Sr2SnBiP (space group P21/m) / r2SCAN+rVV10 / E above hull 54 meV atom⁻¹ / energy of cohesion 3.58 eV atom⁻¹ / density 5.23 g/cm^3 / ΔEf with SOC -0.884 eV atom⁻¹
AuN5O14 (space group No. 14) / r2SCAN+rVV10 / E above hull 0.0 meV atom⁻¹ / energy of cohesion 3.62 eV atom⁻¹ / density 3.35 g/cm^3 / ΔEf with SOC -0.244 eV atom⁻¹
C26H46O4 (space group No. 2) / r2SCAN+rVV10 / E above hull 111 meV atom⁻¹ / energy of cohesion 4.42 eV atom⁻¹ / density 1.20 g/cm^3
Ba3Sr4Au4 intermetallic (space group No. 71) / DFT (r2SCAN) / E above hull 55 meV atom⁻¹ / energy of cohesion 3.02 eV atom⁻¹ / density 6.39 g/cm^3 / ΔEf with SOC -0.574 eV atom⁻¹
Sr2PbCl6 (strontium lead chloride) (space group No. 136) / r2SCAN+rVV10 / E above hull 82 meV atom⁻¹ / energy of cohesion 4.01 eV atom⁻¹ / density 3.33 g/cm^3 / ΔEf with SOC -2.325 eV atom⁻¹
K5NaP2 (potassium sodium phosphide) (space group No. 194) / r2SCAN+rVV10 / E above hull 57 meV atom⁻¹ / energy of cohesion 1.94 eV atom⁻¹ / density 1.68 g/cm^3
BaGeF6 (space group No. 166) / DFT (r2SCAN) / E above hull 63 meV atom⁻¹ / energy of cohesion 4.71 eV atom⁻¹ / density 4.74 g/cm^3; vs observed: density 4.56 g/cm³
C11H9F2N5OS (space group No. 2) / r2SCAN+rVV10 / E above hull 320 meV atom⁻¹ / energy of cohesion 4.92 eV atom⁻¹ / density 1.67 g/cm^3